Task: estimate the r²SCAN result for PdLi₂Si [F-43m].
Answer: spectral width of the transparent region above the lowest plasmon frequency 0.00 eV, photon-energy span of the hyperbolic band 0.00 eV, C* value in CIELAB colour space 23, CIELAB lightness 94, a* -4 and b* value 23

Q: What does r²SCAN give for BiBaRbBr₂ [P4/nmm]?
A: The spectral width of the transparent region above the lowest plasmon frequency is 0.18 eV, the photon-energy span of the hyperbolic band is 1.82 eV, the C* value in CIELAB colour space is 47, the CIELAB lightness is 54, the a* is 43 and the b* value is 19.

Q: What does r²SCAN give for TaMgN₂ [I4₁/amd]?
A: The spectral width of the transparent region above the lowest plasmon frequency is 0.16 eV, the photon-energy span of the hyperbolic band is 1.26 eV, the C* value in CIELAB colour space is 42, the CIELAB lightness is 74, the a* is 16 and the b* value is 39.

Q: What does r²SCAN+rVV10 give for TaLi₂N₂ [P-3m1]?
A: The spectral width of the transparent region above the lowest plasmon frequency is 0.49 eV, the photon-energy span of the hyperbolic band is 1.59 eV, the C* value in CIELAB colour space is 44, the CIELAB lightness is 52, the a* is 44 and the b* value is -4.